C2 Pa1 Pr1 (R-3m, #166) | hybrid DFT (HSE06) (remark: 4f moments left out) | net magnetic moment μ 0.0 Bohr magnetons per atom